When CrNbCN (space group #160) is calculated with DFT (LDA) (remark: another spin order may be lower), the total magnetic moment is 1.7 μB/formula unit.
When In2CuMnS4 (space group #42) is calculated with OFR2 (remark: another spin order may be lower), the total magnetic moment is 4.25 μB/formula unit.